First-principles data

Calculations on BaSi₂O₂N₂ [Pbcn, no. 60] with r2SCAN+rVV10 yield a volume of the unit cell of 366.8 Å³ and a number of formula units Z of 4. Calculations on PdCoCs₂F₆ [R3̄m, no. 166] with r2SCAN+U yield a cell volume V (hexagonal axes, Z = 6) of 1022 Å³. With DFT (PBEsol), we obtain for Ag₂MgGeSe₄ [Ama2, no. 40] (remark: doubtful: it relaxed to a cell whose proportions differ from the given one's by over 8%) a unit cell volume (32 atoms) of 814.2 Å³ and a volume per atom of 25.44 Å³. Calculations on LiCuGa2Se2S2 [C2] with r2SCAN meta-GGA yield a unit cell volume (16 atoms) of 329.4 Å³. With DFT (PBEsol), we obtain for MoW₃C₄ [Imm2, no. 44] a unit cell volume (16 atoms) of 164.1 Å³. Calculations on Ti₃PdO₈ [Pmmm, no. 47] with HSE06 hybrid DFT yield a cell volume (Z = 1) of 123.8 Å³. With r2SCAN+rVV10, we obtain for CuKCsSb [Cmcm, no. 63] a volume of the conventional unit cell (16 atoms) of 554.6 Å³. With r2SCAN+U, we obtain for Mn₃CaO₆ [R3, no. 146] a unit cell volume (hexagonal axes) of 325.2 Å³ and a number of atoms in the cell of 30. With DFT (PBEsol), we obtain for Ga₂LaSr [P2₁/m, no. 11] a volume of the unit cell (8 atoms) of 227.0 Å³. Calculations on InScN₂ [P4/mmm, no. 123] with PET-OMAD-S+D3(BJ) (machine-learned potential) yield a unit cell volume of 46.53 Å³ and a number of atoms in the cell of 4. With MACE-MPA-0 (machine-learned potential), we obtain for CaMgHf2P4 [P4/mmm] a cell volume (Z = 1) of 153.9 Å³. Calculations on NbTa₃N₄O₄ [P1, no. 1] with DFT (PBEsol) yield a unit cell volume of 126.8 Å³, a number of formula units Z of 1 and a volume per atom of 10.56 Å³. With SCAN, we obtain for rock-salt TiC [Fm3̄m, no. 225] a unit cell volume of 80.64 Å³, a number of atoms in the cell of 8 and a volume per atom of 10.08 Å³. With PET-OMat-S (machine-learned potential), we obtain for Mg3AuAl3Si2 [P-62m] a volume of the conventional unit cell of 161.0 Å³, a number of atoms in the cell of 9 and a volume per atom of 17.88 Å³. Calculations on AgBSe₂ [C2/m, no. 12] with r2SCAN meta-GGA yield a volume of the unit cell of 327.1 Å³, a number of formula units Z of 4 and a volume per atom of 20.44 Å³. With r2SCAN meta-GGA, we obtain for InHf₄AsN₂ [P6̄m2, no. 187] a unit-cell volume (Z = 1) of 128.3 Å³ and a volume per atom of 16.04 Å³. Calculations on Li₄Cs₂AsSb [Pmm2, no. 25] with PET-MAD-S 1.6 (machine-learned potential) yield a unit cell volume of 236.5 Å³ and a number of atoms in the cell of 8. With r2SCAN meta-GGA, we obtain for HfSe [P6̄m2, no. 187] a conventional cell volume (Z = 1) of 38.66 Å³ and a volume per atom of 19.33 Å³. Calculations on NbSiB [Cmcm, no. 63] with r2SCAN meta-GGA yield a unit cell volume (12 atoms) of 140.6 Å³ and a volume per atom of 11.72 Å³. Calculations on CuSbSe [Pnma, no. 62] with DFT (PBEsol) yield a unit-cell volume (Z = 4) of 290.3 Å³. With r2SCAN meta-GGA, we obtain for K₂N₃Cl [P4/mbm, no. 127] a volume of the unit cell (12 atoms) of 241.4 Å³ and a volume per atom of 20.12 Å³. Calculations on Tb4Si2O7S3 [I41/amd] with r2SCAN meta-GGA yield a unit cell volume (128 atoms) of 1871 Å³. Calculations on ScYNa₂Te₄ [P2/m, no. 10] with r2SCAN meta-GGA yield a conventional cell volume of 243.1 Å³ and a number of formula units Z of 1. Calculations on Mn4Ni3Sb4 [P-43m] with DFT (PBE) yield a volume of the unit cell of 200.3 Å³ and a number of formula units Z of 1.